DFT results

With r²SCAN+rVV10, we obtain for BaCaSi (space group P4/nmm) a cell volume V (6 atoms) of 199.9 Å³.